Computed values

Tl2CoF4 (I4/mmm) / r2SCAN / maximum atomic magnetic moment μ_max: 2.57 Bohr magnetons / saturation magnetisation μ_0M_s: 0.00 T
VKCs₂F₆ (Fm3̄m, #225) / r2SCAN+rVV10 (remark: the magnetic order is undecided) / maximum atomic magnetic moment μ_max: 1.52 Bohr magnetons / saturation magnetisation μ_0M_s: 0.13 T / magnetic energy difference ΔE = E_other − E_FM (lowest-energy other order): 0.0 meV per magnetic atom
Mn₅Rb₂S₆ (F222, #22) / PBE / maximum atomic magnetic moment μ_max: 3.68 Bohr magnetons / saturation magnetisation μ_0M_s: 0.18 T
Ce2Y3Sb3 (P4/mmm) / PBE / maximum atomic magnetic moment μ_max: 0.42 Bohr magnetons / saturation magnetisation μ_0M_s: 0.00 T / abs((N_↑ − N_↓)/(N_↑ + N_↓)) at E_F: 0.0 % / magnetic energy difference ΔE = E_other − E_FM (lowest-energy other order): -1 meV per magnetic atom